ordered Al₀.₇₅Ga₀.₂₅Sb (space group No. 215); LDA; energy of mixing from GaSb and AlSb in the F-43m structure 2.643 meV/atom